When $\mathrm{As_{O}}$ in indium gallium zinc oxide in #160 (Wyckoff site 3a, (x, y, z) = (0, 0, 0.36), atomic chemical potentials minimizing the defect formation energy) is calculated with r2SCAN with HSE06 band edges (remark: further charges may be stable), the formation energy with Fermi level at valence band top (charge +3) is -2.07 eV, the formation energy with Fermi level at valence band top (charge 0) is 3.81 eV and the formation energy with Fermi level at valence band top (charge -1) is 6.44 eV.
We ran r2SCAN with HSE06 band edges on $\mathrm{v_{Se}}$ in chalcopyrite silver gallium selenide in #122 (growth conditions most conducive to defect formation) and found that its formation energy with Fermi level at valence band top (charge +2) is 0.77 eV, its formation energy with Fermi level at valence band top (charge +1) is 1.92 eV, its formation energy with Fermi level at valence band top (charge 0) is 1.90 eV, its formation energy with Fermi level at valence band top (charge -1) is 2.88 eV and its formation energy with Fermi level at valence band top (charge -2) is 4.38 eV.